Simulation summary

| Crystal | Symmetry | Theory | Remark | Result |
|---|---|---|---|---|
| Pbcn W2C(101) on I-42d AgAlTe2(101) | - | r2SCAN+rVV10 | this method failed a lab check: work of separation | work of separation W_sep 2.12 J/m^2 |
| C5H7N3O2S | P21/c | r2SCAN+rVV10 shifted to the HSE06 gap | - | zero-frequency electronic refractive index 1.74; optical dielectric constant 3.04; RI at 589 nm 1.78; double refraction at long wavelengths 0.058; 589 nm birefringence 0.054; Abbe value 29 |